r2SCAN+rVV10 with HSE06 band edges predicts that 1L-BiOI/1L-GaTe has a ΔE_c (BiOI relative to GaTe) of -1.29 eV.

r2SCAN+rVV10 with HSE06 band edges gives 1L-BN/1L-WSe₂ a ΔE_c (BN relative to WSe₂) of 2.44 eV.

r2SCAN+rVV10 with HSE06 band edges predicts that 1L-MgBr₂/1L-MoTeSe has a ΔE_c (MgBr₂ relative to MoTeSe) of 2.01 eV.

r2SCAN+rVV10 with HSE06 band edges predicts that 1L-LaOI/1L-SnS₂ has a ΔE_c (LaOI relative to SnS₂) of 2.44 eV.

r2SCAN+rVV10 with HSE06 band edges gives PtSSe on PbI2 a ΔE_c (PtSSe relative to PbI₂) of 0.359 eV.